First-principles data

formula & space group & system & functional & remark & result \\
\hline
F$\bar{4}$3m TiPtGe(110) grown on F$\bar{4}$3m SiC(110) & - & - & r2SCAN+rVV10 & - & interfacial work of separation 3.27 J m⁻²; shortest interatomic distance across the interface 2.06 Å; dipole potential step across the interface -0.67 eV \\
HfTi2GaC & P4/mmm & - & r2SCAN & - & per-atom electron population of the occupied Ga(4p) states 2.6; mean energy of the filled gallium 4p states measured from the Fermi level -2.55 eV; per-atom electron population of the occupied C(2p) states 3.4; mean energy of the filled carbon 2p states measured from the Fermi level -3.89 eV \\
MgHf$_8$ & I4/mmm & - & r2SCAN & - & unscreened Drude plasma energy 2.67 eV; minimum Drude plasma frequency over polarization directions 2.35 eV; lowest volume plasmon energy E$_p$ 16.50 eV; quasi-static Q$_{LSPR}$ (−ε$_1$/ε$_2$) at 633 nm 0.25; solar absorptivity of the opaque material 39 %; visible light transmittance of a 10 nm film 26 % \\
Mg$_3$VO$_6$ & R$\bar{3}$ & - & r2SCAN & - & calculated density 3.51 g/cm^3; energy above the convex hull of competing phases 218 meV/atom; cohesive energy 5.21 eV atom⁻¹; electronic density of states at the Fermi level N(E$_F$) 0.58 per eV per atom \\
Al$_6$NP$_4$As & P3m1 & - & HSE06 & - & effective mass of electrons 0.27 m0 \\
Cs$_2$MnBr$_2$Cl$_4$ & I4/mmm & - & r2SCAN+U+rVV10 & - & electron DOS effective mass 3.1 m0; conduction-band effective DOS at 300 K 1.4e+20 per cm³; E(next same-spin CB) − E(lowest CB) 0.00 eV; m$_h$* 1.8 m0; hole DOS mass m$_{dh}$ 4.6 m0; effective density of states for holes at T = 300 K 2.5e+20 per cm³ \\
C9H3FMn2O6 & C2/c & - & r2SCAN+rVV10 & - & slope of E$_g$ versus pressure -164 meV/GPa; calculated hydrostatic deformation potential of the gap (dE_g/dlnV) 4.63 eV; calculated derivative of the smallest direct gap with respect to ln V 4.59 eV; volume scaling exponent of the magnetic moment 0.04; bulk modulus 28.3 GPa \\
HfPd$_3$ & Pm$\bar{3}$m & zirconium replacing hafnium, on 1 of 8 sublattice sites & LDA & doubtful: the average over energy may be far from the value at the Fermi level itself, and can even change the other way & density of states within about 0.4 eV of the Fermi energy 0.650 states/eV per atom \\
SrInN & P4/nmm & - & r2SCAN & - & shear modulus G 41.6 GPa; Young's modulus of elasticity 103 GPa; Poisson's ratio 0.23; calculated density 5.75 g/cm^3; bulk modulus 63.4 GPa; universal anisotropy index A^U 0.19 \\
C$_8$H$_{24}$MnN$_2$Se$_{10}$Sn$_4$ & I$\bar{4}$ & - & r2SCAN+rVV10 & - & average on-site plus induced spin moment μ$_s$ per Mn 5 μ_B \\
Cs2P4O11 & P21212 & - & HSE06 & - & enthalpy of formation -2.25 eV atom⁻¹ \\
Mo$_2$SSe$_2$Te & - & neutral missing selenium atom (site 1 of 2) in a sheet, relative to the pure elements, supercell of 36 atoms & HSE06 & doubtful: it includes the strain energy of another functional's geometry & formation energy E$_f$ 3.12 eV \\
VFeB(11$\bar{2}$1) surface & P$\bar{6}$2m & terminated by FeB over V and, on the other side, terminated by 2 B over 2 V & r2SCAN & - & average surface formation energy 3.22 J m⁻²; half the trace of the mean surface stress tensor (tensile positive) 1.8 N/m \\
WMoVSe$_6$ & Cm & - & BEEF-vdW & - & density of states within about 0.2 eV of the Fermi energy 0.258 states/eV per atom; degree of spin polarisation around E$_F$ -29.90 %; largest on-site spin moment 0.636 μ_B \\
MnB$_4$ & P2$_1$/c & - & BLYP & - & local spin moment on Mn 0.00 μ_B \\
Ba$_4$Nb$_{1.5}$Ta$_{0.5}$O$_9$ & P6$_3$/m & randomly mixed alloy & HSE06 & - & calculated band gap with SOC 5.22 eV; calculated bowing parameter b of the energy gap 0.22 eV \\
BN on PtTeS & - & - & r2SCAN+rVV10 with HSE06 band edges & - & band offset CBM(top layer) − CBM(bottom layer) 4.20 eV \\
Al$_4$CO$_4$ & Cmc2$_1$ & uniaxially strained by +0.75% along [001] & PBEsol & - & energy difference ΔE with respect to the unstrained lattice 0.332 meV/atom; uniaxial stress (tension positive) 1.144 GPa \\
K$_2$TcI$_6$ & P2$_1$/c & - & r2SCAN+rVV10 & - & per-atom electron population of the occupied K(3p) states 6.0; normalized first moment of the occupied K 3p projected density of states about the VBM -12.85 eV; per-atom electron population of the occupied Tc(4d) states 5.7; normalized first moment of the occupied Tc 4d projected density of states about the VBM -2.65 eV; per-atom electron population of the occupied I(5p) states 5.4; normalized first moment of the occupied I 5p projected density of states about the VBM -1.45 eV \\
Ge_Ga substitutional defect at the interface between Pd(001) and GaN(0001) & - & areal density 1.42 × 10¹⁴ cm⁻² & r2SCAN & the cell has a built-in field; a lone dopant may differ; an idealized interface; this method failed its lab check on Si and Ge & n-type SBH 1.27 eV; SBH for holes 1.08 eV \\
Sr$_3$CuAg & C2/m & - & r2SCAN & - & compression modulus 18 GPa \\
HfNiPtCu & I$\bar{4}$m2 & - & r2SCAN & - & interband imaginary permittivity ε″ at 3 eV 18; interband imaginary permittivity ε″ at 5 eV 12 \\
LaGaTiO$_5$ & C2/c & conduction electrons & r2SCAN + SOC & - & thermoelectric power at 600 K and a carrier density of 1e+18 cm⁻³ -762 uV/K; thermoelectric power at 600 K and a carrier density of 1e+19 cm⁻³ -564 uV/K; thermoelectric power at 600 K and a carrier density of 1e+20 cm⁻³ -371 uV/K; thermoelectric power at 600 K and a carrier density of 1e+21 cm⁻³ -199 uV/K \\
Sr$_3$Ga$_2$O$_6$ & I4/mmm & silicon replacing gallium, defect formation energy minimized over growth conditions & r2SCAN with HSE06 band edges & - & formation energy at the VBM for charge state +1 -0.85 eV; formation energy at the VBM for charge state 0 1.97 eV \\